Pb7SnTe8 (lead tin telluride) [Fm-3m]
functional: r2SCAN+rVV10 and r2SCAN
strongest infrared line: 17 cm-1
strongest infrared line's intensity: 6051 km/mol
total infrared intensity: 10985 km/mol
highest polar longitudinal frequency: 120 cm-1

NaNiAsO4 [R-3]
functional: r2SCAN+U
elastic constant (C15): -0.7 GPa

La2NiCuGe4 [Amm2]
functional: mBEEF
remark: doubtful: it includes the strain energy of another functional's geometry
formation energy: -0.76 eV/atom

CsCdPdBr6 [C2]
functional: r2SCAN+rVV10
hole mass (at 3° from a): 3.6 m_e
hole mass (along b): 16 m_e
hole mass (at 3° from the normal to the ab plane): 38 m_e

Hf(SeO3)2 [P21/c], (001) surface, ending in Se (out of SeO) over O, O (out of SeO) and O
functional: DFT (r2SCAN)
tensile surface stress averaged over directions: 0.0 N/m

RbKPdCl4 (rubidium potassium palladium chloride) [Pmmm]
functional: hybrid DFT (HSE06)
calculated band gap: 3.28 eV

intermetallic ScRuPdIn [F-43m]
functional: DFT (r2SCAN)
electrons per atom (filled shells, In 5s): 1.1
band centre from the Fermi level (filled shells, In 5s): -6.53 eV
electrons per atom (filled shells, In 5p): 2.2
band centre from the Fermi level (filled shells, In 5p): -3.32 eV

intermetallic Rh6IrZn [C2/m]
functional: DFT (r2SCAN)
electrons per atom (filled shells, Rh 4d): 8.2
band centre from the Fermi level (filled shells, Rh 4d): -3.04 eV
electrons per atom (filled shells, Ir 5d): 7.8
band centre from the Fermi level (filled shells, Ir 5d): -3.66 eV
electrons per atom (filled shells, Zn 3d): 10
band centre from the Fermi level (filled shells, Zn 3d): -7.20 eV